{"compound": "Sr2LaFe3O9", "space_group": "P-3m1, trigonal", "method": "DFT (r2SCAN)", "density [g/cm³]": 6.02, "energy above competing phases [meV/atom]": -3, "cohesive energy [eV/atom]": 5.60}
{"compound": "LuIn", "space_group": "P4/mmm, tetragonal", "method": "DFT (PBE)", "density [g/cm³]": 9.55, "energy above competing phases [meV/atom]": -14, "cohesive energy [eV/atom]": 3.63, "states at Fermi level [per eV per atom]": 0.81}
{"compound": "MgNi3O4", "space_group": "Pm-3m, cubic", "method": "r2SCAN+U", "density [g/cm³]": 5.99, "energy above competing phases [meV/atom]": -4}
{"compound": "Rb2C2O4(CO3)", "space_group": "P21, monoclinic", "method": "DFT (r2SCAN)", "density [g/cm³]": 2.59, "energy above competing phases [meV/atom]": 58, "cohesive energy [eV/atom]": 5.25}
{"compound": "LuTeI", "space_group": "Pmmn, orthorhombic", "method": "r2SCAN+rVV10", "density [g/cm³]": 6.57, "energy above competing phases [meV/atom]": 5, "cohesive energy [eV/atom]": 4.39}
{"compound": "LaZn2Ga2", "space_group": "Imm2, orthorhombic", "method": "DFT (r2SCAN)", "density [g/cm³]": 6.97, "energy above competing phases [meV/atom]": 26, "cohesive energy [eV/atom]": 3.07, "states at Fermi level [per eV per atom]": 0.29}
{"compound": "Hf4SbTe3", "space_group": "P-6m2, hexagonal", "method": "DFT-LDA", "density [g/cm³]": 11.34, "states at Fermi level [per eV per atom]": 0.41}
{"compound": "pyrite-type zinc diselenide", "method": "DFT (r2SCAN)", "density [g/cm³]": 5.91, "energy above competing phases [meV/atom]": 135, "cohesive energy [eV/atom]": 2.61}
{"compound": "Cu2NiO3", "space_group": "Cccm, orthorhombic", "method": "DFT (r2SCAN)", "density [g/cm³]": 6.24, "energy above competing phases [meV/atom]": 21, "cohesive energy [eV/atom]": 4.37}
{"compound": "DyPt2In", "space_group": "P63/mmc, hexagonal", "method": "DFT (PBE)", "density [g/cm³]": 13.48, "energy above competing phases [meV/atom]": -32, "states at Fermi level [per eV per atom]": 0.56}
{"compound": "ScAuC", "space_group": "P63mc, hexagonal", "method": "DFT (r2SCAN)", "density [g/cm³]": 9.299, "mean distance to the nearest neighbour [Å]": 2.316, "lattice constant a [Å]": 3.779, "mean distance from the C site to its 10 nearest neighbours [Å]": 2.803}
{"compound": "LiCaAlN2", "space_group": "P3m1", "method": "DFT (r2SCAN)", "density [g/cm³]": 3.05, "energy above competing phases [meV/atom]": 104, "cohesive energy [eV/atom]": 4.49}
{"compound": "Y2InH2", "space_group": "I4/mmm", "method": "DFT (r2SCAN)", "density [g/cm³]": 5.59, "cohesive energy [eV/atom]": 3.83, "states at Fermi level [per eV per atom]": 0.246}
{"compound": "Mg2ThSe4", "space_group": "Cccm, orthorhombic", "method": "r2SCAN+rVV10", "density [g/cm³]": 5.67, "energy above competing phases [meV/atom]": 118, "cohesive energy [eV/atom]": 4.57}
{"compound": "caesium dichloroiodide (CsICl2)", "space_group": "R-3m, rhombohedral", "method": "DFT (PBE)", "density [g/cm³]": 3.51, "energy above competing phases [meV/atom]": -30, "cohesive energy [eV/atom]": 2.38, "experiment": "density = 3.86 g/cm³"}
{"compound": "FeB-type hafnium monosilicide", "method": "DFT (PBE)", "density [g/cm³]": 9.99, "energy above competing phases [meV/atom]": -73, "cohesive energy [eV/atom]": 6.30, "states at Fermi level [per eV per atom]": 0.21, "experiment": "density = 10.27 g/cm³ (FeB type)"}
{"compound": "CaMg4Pb2Ge", "space_group": "R-3m", "method": "DFT (r2SCAN)", "density [g/cm³]": 4.83, "energy above competing phases [meV/atom]": 106, "cohesive energy [eV/atom]": 2.58, "states at Fermi level [per eV per atom]": 0.44}
{"compound": "Cd2TeS", "space_group": "P-4m2, tetragonal", "method": "DFT (PBEsol)", "density [g/cm³]": 5.459, "mean distance to the nearest neighbour [Å]": 2.620, "mean distance from Te to its 4 nearest neighbours [Å]": 2.777, "mean distance from S to its 4 nearest neighbours [Å]": 2.567}
{"compound": "Cr4O5(OH)3", "space_group": "Cm", "method": "r2SCAN+U", "density [g/cm³]": 4.60, "states at Fermi level [per eV per atom]": 0.094}
{"compound": "PbTaO4", "space_group": "P2/c, monoclinic", "method": "r2SCAN+rVV10", "density [g/cm³]": 9.32, "energy above competing phases [meV/atom]": 36, "cohesive energy [eV/atom]": 6.14}
{"compound": "Hg2MoO4·H2O", "space_group": "P21, monoclinic", "method": "DFT (r2SCAN)", "density [g/cm³]": 6.16, "energy above competing phases [meV/atom]": 32, "cohesive energy [eV/atom]": 3.79}
{"compound": "LaNiAsO", "space_group": "P4/nmm", "method": "DFT (r2SCAN)", "density [g/cm³]": 6.87, "energy above competing phases [meV/atom]": -78, "cohesive energy [eV/atom]": 5.62, "states at Fermi level [per eV per atom]": 0.37}
{"compound": "LiYPt2", "space_group": "Fm-3m, cubic", "method": "DFT (r2SCAN)", "density [g/cm³]": 11.29, "cohesive energy [eV/atom]": 5.20, "states at Fermi level [per eV per atom]": 0.27}
{"compound": "RbSrIrH6", "space_group": "F-43m", "method": "DFT (r2SCAN)", "density [g/cm³]": 4.96, "energy above competing phases [meV/atom]": -5, "cohesive energy [eV/atom]": 3.23}